Simulation summary

With GGA-PBEsol, we obtain for Ca₂YO₃ (space group Immm, no. 71) a resistivity at 300 K of a square wire 8 nm wide of 34.3 μΩ cm.